When CaPtInSn (C2/m) is calculated with DFT (r2SCAN), the mean net atomic charge of Ca from Bader analysis is 1.39 e, the mean net atomic charge of Pt from Bader analysis is -1.56 e, the mean net atomic charge of In from Bader analysis is 0.09 e and the mean net atomic charge of Sn from Bader analysis is 0.07 e.